| formula | symmetry | method | result |
|---|---|---|---|
| Cs2NaInCl6 | Fm-3m | r2SCAN+rVV10 | average on-site force constant of Cs 23 N/m; average on-site force constant of Na 42 N/m; average on-site force constant of In 172 N/m; average on-site force constant of Cl 57 N/m |
| Ti2Zr2SbAs | I4mm, No. 107 | r2SCAN meta-GGA | density of states at the Fermi energy including spin-orbit interaction 0.52 per eV per atom |